Calculations on MnNi4P3Y2 in No. 115 with MS1 (remark: other calculations of this phase find no net moment) yield a total spin moment per formula unit of 3.90 μB.